{"compound": "Hf3Zn3N", "space_group": "Fd-3m", "method": "r2SCAN meta-GGA", "mean on site force constant (Hf) [N/m]": 184, "mean on site force constant (Zn) [N/m]": 105, "mean on site force constant (N) [N/m]": 204}
{"compound": "Be2SnSiP4", "space_group": "I-4, #82", "method": "r2SCAN meta-GGA", "mean on site force constant (Be) [N/m]": 135, "mean on site force constant (Sn) [N/m]": 218, "mean on site force constant (Si) [N/m]": 242, "mean on site force constant (P) [N/m]": 203}
{"compound": "Ni3PdSi4", "space_group": "P2_1/m, #11", "method": "r2SCAN meta-GGA", "mean on site force constant (Ni) [N/m]": 160, "mean on site force constant (Pd) [N/m]": 180, "mean on site force constant (Si) [N/m]": 161}
{"compound": "Ca8N4Se", "space_group": "F-43m, #216", "method": "r2SCAN meta-GGA", "mean on site force constant (Ca) [N/m]": 107, "mean on site force constant (N) [N/m]": 102, "mean on site force constant (Se) [N/m]": 108}
{"compound": "La2ZrSe5", "space_group": "Pnma, #62", "method": "r2SCAN+rVV10", "mean on site force constant (La) [N/m]": 105, "mean on site force constant (Zr) [N/m]": 159, "mean on site force constant (Se) [N/m]": 103}
{"compound": "TaGe", "space_group": "P213", "method": "r2SCAN meta-GGA", "mean on site force constant (Ta) [N/m]": 219, "mean on site force constant (Ge) [N/m]": 169}
{"compound": "mitrofanovite Pt3Te4", "space_group": "R-3m, #166", "method": "r2SCAN+rVV10", "mean on site force constant (Pt) [N/m]": 198, "mean on site force constant (Te) [N/m]": 137}
{"compound": "BiCoRuO6", "space_group": "P312, #149", "method": "r2SCAN+U", "mean on site force constant (Bi) [N/m]": 135, "mean on site force constant (Co) [N/m]": 447, "mean on site force constant (Ru) [N/m]": 534, "mean on site force constant (O) [N/m]": 196}
{"compound": "Ca(N2H4)2(BH4)2", "space_group": "C2/m, #12", "method": "r2SCAN+rVV10", "mean on site force constant (Ca) [N/m]": 122, "mean on site force constant (B) [N/m]": 486, "mean on site force constant (N) [N/m]": 738, "mean on site force constant (H) [N/m]": 205}
{"compound": "Y2MnPdO6", "space_group": "P2_1/c, #14", "method": "r2SCAN+U", "mean on site force constant (Y) [N/m]": 197, "mean on site force constant (Mn) [N/m]": 415, "mean on site force constant (Pd) [N/m]": 255, "mean on site force constant (O) [N/m]": 169}
{"compound": "Nb2O5", "space_group": "P212121", "method": "r2SCAN meta-GGA", "mean on site force constant (Nb) [N/m]": 547, "mean on site force constant (O) [N/m]": 232}
{"compound": "Rb3MgH5", "space_group": "I4/mcm, #140", "method": "r2SCAN meta-GGA", "mean on site force constant (Rb) [N/m]": 26, "mean on site force constant (Mg) [N/m]": 137, "mean on site force constant (H) [N/m]": 38}